DFT results

## KNO3 in R32
HSE results
ρ: 1.886 g cm⁻³
average nearest-neighbor distance: 1.554 Å
lattice parameter a: 5.563 Å
c lattice constant: 9.964 Å
average nearest-neighbor distance at the 6-coordinate K site: 2.772 Å
measured: KNO3 (α, Pnma): density 2.11 g/cm³ (289 K)

## GdFe0.5Ni0.5O3 in Pnma, #62, randomly mixed alloy
r²SCAN+U results
mean abs. μ_spin in Gd spheres: 6.86 μB
mean abs. μ_spin in Fe spheres: 3.81 μB
mean abs. μ_spin in Ni spheres: 1.39 μB
mean abs. μ_spin in O spheres: 0.07 μB

## LiRbSeO4 in P63, #173
r²SCAN results
formation energy relative to the convex hull: 0.0 meV per atom
cohesive energy: 3.88 eV atom⁻¹
ρ: 3.38 g cm⁻³

## C4H4BaO6 in P212121
r²SCAN+rVV10 results
bulk modulus: 44 GPa

## Sr4NF5 in Immm, #71
r²SCAN results
mean Sr Bader volume: 17.7 Å3
mean N Bader volume: 21.6 Å3
mean F Bader volume: 17.4 Å3

## Nb3Pt4Al2 in C2/m
r²SCAN results
CIE L*: 82
CIE 1976 a* coordinate: 1
CIELAB b* (+ yellow, − blue): 0.00
chroma (C*ab): 1

## SnNa6I8 in Fm-3m, #225
r²SCAN+rVV10 results
formation energy relative to the convex hull: 2 meV per atom
cohesive energy: 2.74 eV atom⁻¹
ρ: 4.05 g cm⁻³
SOC-corrected formation energy: -1.264 eV atom⁻¹

## Ru2MoAl3 in P4/mmm, #123
SevenNet-0 (machine-learned potential) results
G_VRH: 43.80 GPa
VRH Young's modulus: 121.2 GPa
elastic constant C11: 219.9 GPa
elastic constant C12: 157.3 GPa
elastic constant C13: 159.8 GPa
elastic constant C33: 179.8 GPa